First-principles data

Compound; Symmetry; Functional; Conventional cell volume [Å³]; Number of atoms in the cell; Volume per atom [Å³]
cubic RbMnCrF6; F-43m, cubic; r2SCAN; 526.7; 36; 14.63